[r2SCAN+rVV10 shifted to the HSE06 gap] CdTlKCl6 (space group P312, trigonal): refractive index at 589 nm (E ⊥ c) = 1.84, c-axis refractive index at 589 nm = 1.82
[r2SCAN with HSE06's shift] amorphous Ge0.27Te0.17Se0.56 (remark: a learned potential made the glass; this method failed a lab check: Tauc gap, between like materials): calculated optical band gap (Tauc) = 1.358 eV
[r²SCAN] Pd2LaSiP (space group I4mm, tetragonal): EFG tensor eigenvalue Vzz for La = -0.91 ×10²¹ V/m², asymmetry parameter of the electric field gradient at La = 0.00, size of the La NMR quadrupolar coupling CQ = 4.53 MHz, highest ν_NQR(La) = 0.971 MHz, EFG tensor eigenvalue Vzz for Si = 1.91 ×10²¹ V/m², asymmetry parameter of the electric field gradient at Si = 0.00
[PBEsol] HfCoNiIn (space group F-43m): near-Fermi-level density of states (DOS, window half-width ≈ 0.4 eV) = 0.814 states/eV per atom, spin polarization P close to the Fermi level = -6.01 %, largest single-site spin moment (m_max) = 0.307 μB